Calculated properties

| crystal | symmetry | case | functional | remark | result |
|---|---|---|---|---|---|
| C<sub>32</sub>H<sub>34</sub>N<sub>4</sub>O<sub>6</sub> | P-1 | - | r2SCAN+rVV10 | - | formation energy from the elements -0.2 eV atom⁻¹ |
| MgNa<sub>2</sub>PuTe<sub>4</sub> | P2/m | - | r2SCAN+rVV10 | - | magnetization M 0.0 Bohr magnetons per atom |
| HfTi2Te6 | P-31m | sheet, 1 layer | SCAN+rVV10 | - | calculated electronic band gap 0.0 eV |
| BLaPt<sub>2</sub> | P6<sub>2</sub>22 | p-type carriers | r2SCAN+SOC | The undoped crystal's own electrons and holes change the coefficient by 10 μV/K or more up to 10²¹ per cm³ at 300 K, up to 10²¹ at 600 K and up to 10²¹ at 900 K, and the second set's often at heavier doping and lower temperature too. Those values, of which some even have their sign reversed, hang on the overlap, and on giving electrons and holes the same relaxation time. r2SCAN can close a real gap. HSE06 gives these bands no gap | Seebeck coefficient (1e+18 cm⁻³ doping, 600 K) -1 μV K⁻¹; Seebeck coefficient (1e+19 cm⁻³ doping, 600 K) -1 μV K⁻¹; Seebeck coefficient (1e+20 cm⁻³ doping, 600 K) -1 μV K⁻¹; Seebeck coefficient (1e+21 cm⁻³ doping, 600 K) 0 μV K⁻¹ |
| jamesonite FePb<sub>4</sub>S<sub>14</sub>Sb<sub>6</sub> | - | - | RPBE | it relaxed far from the starting structure | site-resolved spin magnetic moment of Fe 3.31 Bohr magnetons |
| CoGe<sub>2</sub>Tm | Cmcm | - | DFT (r2SCAN) | - | reflectance dip wavelength 520 nm; reflectivity at the dip 37 % |
| Co<sub>2</sub>FeSn<sub>3</sub> | Pmma | - | DFT (r2SCAN) | - | volume per atom 18 A^3/atom |
| Ga<sub>2</sub>MgTi | P4/mmm | +1.6% uniaxial strain parallel to [001] | PET-OMAD-S (machine-learned potential) | - | frequency of the lowest Γ-point optical mode (negative values denote imaginary frequencies) 143.9 cm-1 |
| AsBaHHg | P4/nmm | - | TASK | - | density of states within about 0.2 eV of the Fermi energy 0.134 states/eV per atom |
| AsAuSr<sub>2</sub> | R-3m | - | r2SCAN+rVV10 | - | conduction-band effective mass parallel to the ab plane 0.31 mₑ; electron m* (∥ c) 0.19 mₑ |
| Rh<sub>3</sub>Y<sub>3</sub>Zn | Cmcm | - | DFT (r2SCAN) | - | real dielectric function ε<sub>1</sub>(633 nm) -1.1; imaginary permittivity ε″ at 633 nm 20 |
| MgO<sub>7</sub>Zn<sub>6</sub> | R3m | - | MACE-MPA-0 (machine-learned potential) | - | formation energy from the elements -1.7 eV atom⁻¹ |